First-principles data

1. SrYSnSb3 (P4mm): r2SCAN net moment 0.00 μB per atom
2. BeZnGa4SnGeP8 (P-42m): r2SCAN net moment 0.00 μB per atom
3. KGdThTe6 (Amm2): r2SCAN net moment 0.00 μB per atom
4. Co5Al2Te3 (P63/mmc): r2SCAN+rVV10 (remark: the magnetic order is undecided) net moment 0.61 μB per atom
5. AgMnInTe3 (P1): LDA net moment 0.00 μB per atom
6. MnNi3 (I4/mmm), (100) surface, 5.2 Å film: PBEsol (remark: not the ground state; doubtful) net moment 1.38 μB per atom
7. CeScI6 (P-31m): r2SCAN+rVV10 net moment 0.12 μB per atom
8. InGaTe3 (Cc): r2SCAN net moment 0.00 μB per atom
9. In3Al2N5 (C2): r2SCAN net moment 0.00 μB per atom
10. Cr2Fe (Cmcm): AM05 net moment 0.57 μB per atom
11. Pb2Nd2ZnW2O12 (R-3): HSE06 net moment 0.32 μB per atom
12. RuPt2AgCu4 (R-3m): r2SCAN net moment 0.29 μB per atom